Calculated properties

Q: What does DFT-HSE06 give for Eu<sub>2</sub>PbSnTe<sub>4</sub> (#123)?
A: The calculated minimum direct band gap is 0.89 eV.

Task: estimate the GW (G0W0@r2SCAN) result for GeSi2O6 (C2/c).
Answer: calculated minimum direct band gap 8.73 eV, spectral weight of the quasiparticle peak at the VBM 0.81, Z<sub>CBM</sub> 0.87, calculated SOC-corrected band gap 8.49 eV and calculated lowest direct bandgap including spin-orbit interaction 8.73 eV

Q: What does DFT-r2SCAN give for BaHO<sub>2</sub>Ti (#127)?
A: The calculated minimum direct band gap is 0.89 eV.

Q: What does r2SCAN+U+rVV10 give for Co<sub>3</sub>F<sub>2</sub>O<sub>10</sub>Si<sub>4</sub> (#2)?
A: The calculated minimum direct band gap is 3.52 eV.

Task: estimate the r2SCAN+rVV10 result for C<sub>22</sub>H<sub>28</sub>Br<sub>2</sub>N<sub>4</sub>O<sub>2</sub>PtS<sub>2</sub> (#2).
Answer: calculated minimum direct band gap 2.41 eV and calculated SOC-corrected band gap 2.24 eV

Task: estimate the DFT-HSE06 result for CoLi<sub>4</sub>O<sub>6</sub>Si (#5).
Answer: calculated minimum direct band gap 2.78 eV

Task: estimate the GW (G0W0@r2SCAN) result for CoCu<sub>2</sub>O<sub>2</sub>S<sub>2</sub>Sr<sub>2</sub> (#139).
Answer: calculated minimum direct band gap 2.06 eV, calculated SOC-corrected band gap 1.85 eV, spectral weight of the quasiparticle peak at the VBM 0.72 and Z<sub>CBM</sub> 0.68

Q: What does DFT-HSE06 give for AmKO<sub>8</sub>S<sub>2</sub> (#2)?
A: The calculated minimum direct band gap is 3.47 eV.